Calculated properties

According to PET-OMAD-S (machine-learned potential), zinc-blende ZnSe [F-43m] (at 2 GPa) has a bulk modulus of 71 GPa. In the lab, ZnSe (zincblende, F-43m) at ambient pressure shows a bulk modulus of 62 GPa (ultrasonic).

At the DFT (r2SCAN) level, Heusler MnCoGa₂ shows a bulk modulus of 140 GPa.

According to PET-OMAD-S (machine-learned potential), ScInN₂ [No. 115] has a bulk modulus of 136 GPa.

According to DFT (PBEsol), ZrNi₂Si₂ [No. 69] has a bulk modulus of 185 GPa.

At the DFT (PBEsol) level, AuSn3 [Pm-3m] shows a bulk modulus of 71 GPa.

At the DFT (PBEsol) level, RuIrPtCu [P3m1] shows a bulk modulus of 279 GPa.

According to DFT (r2SCAN), BaPb₂F₆ [No. 139] has a bulk modulus of 71 GPa.

According to DFT (PBEsol), SrMg₂N₂ [No. 164] ((0001) biaxial strain, ε = +0.8%) has a bulk modulus of 94 GPa.